Simulation summary

r2SCAN+rVV10 gives La6Sb2Te3S in C2/m an abs(CQ) for S of 2.26 MHz and a highest NQR transition frequency for S of 1.13 MHz. r2SCAN+rVV10 predicts that monoclinic ScRbGeS3 in P2_1/m has an abs(CQ) for Sc of 1.28 MHz, a highest NQR transition frequency for Sc of 0.249 MHz, a Vzz at the Ge nucleus of -9.48 ×10²¹ V/m², an EFG asymmetry (Ge) of 0.24, an abs(CQ) for Ge of 44.9 MHz and a highest NQR transition frequency for Ge of 7.46 MHz. r2SCAN+rVV10 gives monoclinic Au2CuKS2 in C2/m an abs(CQ) for Cu of 37.1 MHz, a highest NQR transition frequency for Cu of 18.7 MHz, a Vzz at the S nucleus of -6.43 ×10²¹ V/m², an EFG asymmetry (S) of 0.24, an abs(CQ) for S of 10.8 MHz and a highest NQR transition frequency for S of 5.45 MHz. r2SCAN predicts that rhombohedral SrZn3C4O12 in R32 has an abs(CQ) for Zn of 2.90 MHz and a highest NQR transition frequency for Zn of 0.829 MHz. r2SCAN+U predicts that rhombohedral VInF6 in R-3 has an abs(CQ) for V of 10.3 MHz, a highest NQR transition frequency for V of 2.21 MHz, a Vzz at the F nucleus of 10.9 ×10²¹ V/m² and an EFG asymmetry (F) of 0.13. r2SCAN predicts that tetragonal Ga4Cr2Sc in I4/mmm has an abs(CQ) for Cr of 6.52 MHz, a highest NQR transition frequency for Cr of 3.26 MHz, a Vzz at the Ga nucleus of 3.68 ×10²¹ V/m², an EFG asymmetry (Ga) of 0.61, an abs(CQ) for Ga of 15.2 MHz and a highest NQR transition frequency for Ga of 8.08 MHz. r2SCAN gives Au8Ga2Ge in C2/m an abs(CQ) for Ge of 39.4 MHz and a highest NQR transition frequency for Ge of 6.56 MHz. r2SCAN+rVV10 gives rhombohedral ThSrAs2 in R-3m an abs(CQ) for Th of 472 MHz, a highest NQR transition frequency for Th of 142 MHz, a Vzz at the As nucleus of 1.11 ×10²¹ V/m², an EFG asymmetry (As) of 0.00, an abs(CQ) for As of 8.34 MHz and a highest NQR transition frequency for As of 4.17 MHz.